GeSbP (Pm) by r²SCAN+rVV10 => average on-site IFC (Ge) 180 N/m, average on-site IFC (Sb) 117 N/m, average on-site IFC (P) 155 N/m
AlAsO4 (P3121) by DFT (r2SCAN) => average on-site IFC (Al) 446 N/m, average on-site IFC (As) 863 N/m, average on-site IFC (O) 333 N/m
Li2BeF4 (R-3) by DFT (r2SCAN) => average on-site IFC (Li) 86 N/m, average on-site IFC (Be) 303 N/m, average on-site IFC (F) 144 N/m
WO2 (P42/mnm) by r²SCAN+U => average on-site IFC (W) 453 N/m, average on-site IFC (O) 222 N/m
ZnP2 (Pna21) by DFT (r2SCAN) => average on-site IFC (Zn) 117 N/m, average on-site IFC (P) 214 N/m
SnGe2Si (I-42d) by DFT (r2SCAN) => average on-site IFC (Sn) 163 N/m, average on-site IFC (Ge) 175 N/m, average on-site IFC (Si) 191 N/m
Bi2O2S (Pnnm) by DFT (r2SCAN) => average on-site IFC (Bi) 147 N/m, average on-site IFC (O) 136 N/m, average on-site IFC (S) 52 N/m
KZn(CO3)F (P-6c2) by DFT (r2SCAN) => average on-site IFC (K) 49 N/m, average on-site IFC (Zn) 168 N/m, average on-site IFC (C) 909 N/m, average on-site IFC (O) 411 N/m, average on-site IFC (F) 65 N/m
AgHgSI (P212121) by r²SCAN+rVV10 => average on-site IFC (Ag) 40 N/m, average on-site IFC (Hg) 125 N/m, average on-site IFC (S) 148 N/m, average on-site IFC (I) 48 N/m
BaYInO4 (P21/c) by DFT (r2SCAN) => average on-site IFC (Ba) 105 N/m, average on-site IFC (Y) 230 N/m, average on-site IFC (In) 281 N/m, average on-site IFC (O) 145 N/m
LiNd2HO3 (Immm) by DFT (r2SCAN) => average on-site IFC (Li) 113 N/m, average on-site IFC (Nd) 213 N/m, average on-site IFC (O) 140 N/m, average on-site IFC (H) 73 N/m
Cs2V5O13 (I4mm) by r²SCAN+U => average on-site IFC (Cs) 29 N/m, average on-site IFC (V) 739 N/m, average on-site IFC (O) 260 N/m
Mo5B2P (I4/mcm) by DFT (r2SCAN) => average on-site IFC (Mo) 211 N/m, average on-site IFC (B) 182 N/m, average on-site IFC (P) 190 N/m
ZrF4 (P21/c) by DFT (r2SCAN) => average on-site IFC (Zr) 423 N/m, average on-site IFC (F) 137 N/m
La2HfO5 (Pnma) by DFT (r2SCAN) => average on-site IFC (La) 191 N/m, average on-site IFC (Hf) 371 N/m, average on-site IFC (O) 157 N/m
CuPt2F12 (P-1) by r²SCAN+rVV10 => average on-site IFC (Cu) 263 N/m, average on-site IFC (Pt) 891 N/m, average on-site IFC (F) 162 N/m
BiCrGeO6 (P42nm) by r²SCAN+U => average on-site IFC (Bi) 470 N/m, average on-site IFC (Cr) 348 N/m, average on-site IFC (Ge) 352 N/m, average on-site IFC (O) 234 N/m
MgMnSc4S8 (R3m) by DFT (r2SCAN) => average on-site IFC (Mg) 101 N/m, average on-site IFC (Mn) 68 N/m, average on-site IFC (Sc) 139 N/m, average on-site IFC (S) 115 N/m
ilmenite-type ZnTiO3 (R-3) by DFT (r2SCAN) => average on-site IFC (Zn) 131 N/m, average on-site IFC (Ti) 374 N/m, average on-site IFC (O) 207 N/m
CsRb3Mg2Pb2 (Pm) by DFT (r2SCAN) => average on-site IFC (Cs) 19 N/m, average on-site IFC (Rb) 15 N/m, average on-site IFC (Mg) 48 N/m, average on-site IFC (Pb) 50 N/m
Ga3AlO6 (P-1) by DFT (r2SCAN) => average on-site IFC (Ga) 352 N/m, average on-site IFC (Al) 292 N/m, average on-site IFC (O) 275 N/m
Ga2MoO6 (P42/mnm) by DFT (r2SCAN) => average on-site IFC (Ga) 241 N/m, average on-site IFC (Mo) 513 N/m, average on-site IFC (O) 229 N/m
CaCr2Al20 (Fd-3m) by DFT (r2SCAN) => average on-site IFC (Ca) 93 N/m, average on-site IFC (Cr) 182 N/m, average on-site IFC (Al) 104 N/m
WZ InP by r²SCAN+rVV10 => average on-site IFC (In) 144 N/m, average on-site IFC (P) 167 N/m
Pb15TiO17 (Pmm2) by r²SCAN+rVV10 => average on-site IFC (Pb) 151 N/m, average on-site IFC (Ti) 425 N/m, average on-site IFC (O) 133 N/m
Ca2Pt3O8 (R-3m) by DFT (r2SCAN) => average on-site IFC (Ca) 142 N/m, average on-site IFC (Pt) 675 N/m, average on-site IFC (O) 241 N/m
InAlO2 (R-3m) by DFT (r2SCAN) => average on-site IFC (In) 147 N/m, average on-site IFC (Al) 293 N/m, average on-site IFC (O) 233 N/m
La2Al2GeS8 (Cmc21) by DFT (r2SCAN) => average on-site IFC (La) 93 N/m, average on-site IFC (Al) 223 N/m, average on-site IFC (Ge) 251 N/m, average on-site IFC (S) 136 N/m
epsilon-Cu3Sb (Pmmn) by DFT (r2SCAN) => average on-site IFC (Cu) 63 N/m, average on-site IFC (Sb) 105 N/m
ZrCuSn2 (P4/nmm) by DFT (r2SCAN) => average on-site IFC (Zr) 119 N/m, average on-site IFC (Cu) 76 N/m, average on-site IFC (Sn) 128 N/m
Sr2PtSnO6 (P21/c) by DFT (r2SCAN) => average on-site IFC (Sr) 125 N/m, average on-site IFC (Pt) 591 N/m, average on-site IFC (Sn) 399 N/m, average on-site IFC (O) 187 N/m
Ru2Al3 (I4/mmm) by DFT (r2SCAN) => average on-site IFC (Ru) 235 N/m, average on-site IFC (Al) 161 N/m